| Crystal | Space group | Case | Theory | Result |
|---|---|---|---|---|
| AlRuO4 | P21/c | at 300 K | r2SCAN | cubic-to-harmonic force ratio in percent at classical thermal displacements 13; % of heat-carrying phonon scattering from 4ph processes 3; percentage contribution of tunneling to thermal conductivity 1 |
| ZnScGaO₄ | Imma | at 300 kelvin | r2SCAN | cubic-to-harmonic force ratio in percent at classical thermal displacements 17; % of heat-carrying phonon scattering from 4ph processes 5; percentage contribution of tunneling to thermal conductivity 4 |
| B1 LuN | - | at 600 kelvin | r2SCAN | cubic-to-harmonic force ratio in percent at classical thermal displacements 16; % of heat-carrying phonon scattering from 4ph processes 18; percentage contribution of tunneling to thermal conductivity 2 |
| Cu₂HgSiSe₄ | I-42m | at 300 kelvin | r2SCAN | cubic-to-harmonic force ratio in percent at classical thermal displacements 22; % of heat-carrying phonon scattering from 4ph processes 26; percentage contribution of tunneling to thermal conductivity 7 |
| HfAuGa | F-43m | at 600 K | r2SCAN | cubic-to-harmonic force ratio in percent at classical thermal displacements 20; % of heat-carrying phonon scattering from 4ph processes 9; percentage contribution of tunneling to thermal conductivity 1 |
| TiFeRhGa | F-43m | at 300 kelvin | r2SCAN | cubic-to-harmonic force ratio in percent at classical thermal displacements 12; % of heat-carrying phonon scattering from 4ph processes 8; percentage contribution of tunneling to thermal conductivity 1 |
| Y₂FeAlO₆ | P2₁/c | at 600 kelvin | r²SCAN+U | cubic-to-harmonic force ratio in percent at classical thermal displacements 18; % of heat-carrying phonon scattering from 4ph processes 9; percentage contribution of tunneling to thermal conductivity 20 |
| K₃NpO₄(OH)₂·2H₂O | P2₁/c | at 300 kelvin | r2SCAN | cubic-to-harmonic force ratio in percent at classical thermal displacements 19 |
| GeP | R-3m | at 300 K | r²SCAN+rVV10 | cubic-to-harmonic force ratio in percent at classical thermal displacements 15; % of heat-carrying phonon scattering from 4ph processes 8; percentage contribution of tunneling to thermal conductivity 0.00 |
| LiSr₃As₂H | Pnma | at 300 kelvin | r2SCAN | cubic-to-harmonic force ratio in percent at classical thermal displacements 18; % of heat-carrying phonon scattering from 4ph processes 11; percentage contribution of tunneling to thermal conductivity 7 |
| Co₅AlO₈ | R-3m | at 300 kelvin | r²SCAN+U | cubic-to-harmonic force ratio in percent at classical thermal displacements 13; % of heat-carrying phonon scattering from 4ph processes 3; percentage contribution of tunneling to thermal conductivity 1 |
| Sc₂Te | Pnma | at 300 kelvin | r2SCAN | cubic-to-harmonic force ratio in percent at classical thermal displacements 18; % of heat-carrying phonon scattering from 4ph processes 5; percentage contribution of tunneling to thermal conductivity 10 |
| TlBiPo2 | R-3m | at 300 K | r²SCAN+rVV10 | cubic-to-harmonic force ratio in percent at classical thermal displacements 28; % of heat-carrying phonon scattering from 4ph processes 17; percentage contribution of tunneling to thermal conductivity 11 |
| InAl₄S₇ | Pmn2₁ | at 300 kelvin | r2SCAN | cubic-to-harmonic force ratio in percent at classical thermal displacements 18; % of heat-carrying phonon scattering from 4ph processes 12; percentage contribution of tunneling to thermal conductivity 5 |
| 4H-SnSe₂ | - | at 600 kelvin | r²SCAN+rVV10 | cubic-to-harmonic force ratio in percent at classical thermal displacements 24; % of heat-carrying phonon scattering from 4ph processes 9; percentage contribution of tunneling to thermal conductivity 3 |
| BiMnInO₆ | P-31c | at 300 kelvin | r²SCAN+U | cubic-to-harmonic force ratio in percent at classical thermal displacements 14; % of heat-carrying phonon scattering from 4ph processes 3; percentage contribution of tunneling to thermal conductivity 3 |